{"compound": "Y₃Mg₃Pt₂Ag intermetallic", "space_group": "P6̄2m, No. 189", "method": "r2SCAN meta-GGA", "optical reflectivity R at 450 nm [%]": 53, "optical reflectivity R at 550 nm [%]": 60, "optical reflectivity R at 633 nm [%]": 60, "optical reflectivity R at 650 nm [%]": 58}
{"compound": "strontium lanthanum antimonide (SrLa₅Sb₆)", "space_group": "C2/m, No. 12", "method": "r2SCAN+rVV10", "Fermi-level DOS including spin-orbit effects [per eV per atom]": 0.36}
{"compound": "sodium barium lead antimonide (Na₂BaPbSb₂)", "space_group": "Pmc2₁, No. 26", "method": "r2SCAN+rVV10", "mean atomic volume [Å³/atom]": 33}
{"compound": "HfTi₄Cu intermetallic", "space_group": "P4/mmm, No. 123", "method": "r2SCAN meta-GGA", "computed SOC-corrected band gap [eV]": 0.00}
{"compound": "Ge4Te3Se", "space_group": "R3m", "system": "Te 3d core level, reference: NiTe2, in space group 164", "method": "r2SCAN meta-GGA", "binding energy EB (E_VBM = 0) [eV]": 572.73, "core-level ΔEb [eV]": 0.11, "core-level shift in the initial-state approximation [eV]": -0.28, "final-state part of the XPS binding energy shift [eV]": 0.40}
{"compound": "InSbO3", "space_group": "R-3", "method": "r2SCAN+rVV10", "elastic constant C15 [GPa]": 2.8}
{"compound": "Ti₂CBi", "space_group": "P6₃/mmc, No. 194", "method": "r2SCAN meta-GGA", "B0 [GPa]": 123}
{"compound": "strontium platinum tungsten oxide (SrPtWO₆)", "space_group": "P312, No. 149", "method": "DFT (PBEsol)", "mean atomic volume [Å³/atom]": 14}
{"compound": "MgSiAsP", "space_group": "Cc, No. 9", "method": "HSE06+SOC", "intrinsic S at 900 K [μV/K]": -416}
{"compound": "BaGa₄ intermetallic", "space_group": "I4/mmm, No. 139", "method": "r2SCAN meta-GGA", "elastic constant C11 [GPa]": 90.4, "elastic constant C12 [GPa]": 29.7, "elastic constant C13 [GPa]": 37.9, "elastic constant C33 [GPa]": 95.1, "elastic constant C44 [GPa]": 44.9, "elastic constant C66 [GPa]": 43.4}
{"compound": "Zr₂I₅Br", "space_group": "Amm2, No. 38", "system": "with the lattice vectors of Zr₂I₅Cl", "method": "rVV10", "remark": "doubtful: a control may not isolate what it is meant to, or may not be quite as described", "B0 [GPa]": 18}
{"compound": "sodium lead mercury chloride (Na₂PbHgCl₆)", "space_group": "R3, No. 146", "method": "HSE06 hybrid DFT", "mean atomic volume [Å³/atom]": 27}
{"compound": "sodium europium tantalum arsenide (Na₅EuTaAs₄)", "space_group": "Cc, No. 9", "method": "r2SCAN+rVV10", "computed lowest direct bandgap [eV]": 0.26, "computed SOC-corrected band gap [eV]": 0.09}
{"compound": "AgAu3S2", "space_group": "R-3m", "method": "r2SCAN+rVV10", "mean atomic volume [Å³/atom]": 23}
{"compound": "rhombohedral FeF₃", "method": "r2SCAN+U", "root-mean-square displacement of Fe along one axis at 0 K [Å]": 0.040, "root-mean-square displacement of F along one axis at 0 K [Å]": 0.065}
{"compound": "AgSi₂BO₆", "space_group": "C2/c, No. 15", "method": "r2SCAN meta-GGA", "n-type DOS effective mass [m_0]": 0.62, "CB effective density of states at 300 K [per cm³]": 1.2e+19, "splitting between the lowest and second-lowest conduction bands [eV]": 2.28, "mh* [m_0]": 4.1, "DOS effective mass m*_DOS (holes) [m_0]": 4.1, "effective density of states for holes at T = 300 K [per cm³]": 2.1e+20}